HSE06 predicts that ordered AgIn0.5Ga0.5Se0.5Te1.5 [P1] (remark: without LO-TO splitting) has a top zone-centre optical mode of 222 cm⁻¹. r2SCAN predicts that the (001) surface of WSb2O6 [P-1] (top layer 4 O, then 4 Sb) has an E_surf of 0.38 J/m². r2SCAN gives TaVGaC [P-3m1] an absorptive part ε_2 of the interband dielectric function averaged from 800 to 2500 nm of 27. r2SCAN gives Sr2AlSi [Amm2] (remark: metallic, and in good metals electrons carry most of the heat) a B/G of 1.32, a speed of longitudinal sound waves of 4.96 km s⁻¹, a transverse sound velocity of 3.05 km s⁻¹, a mean sound velocity v_m of 3.36 km s⁻¹, a Debye temp. of 320 K and a κ_min of 0.63 W m-1 K-1.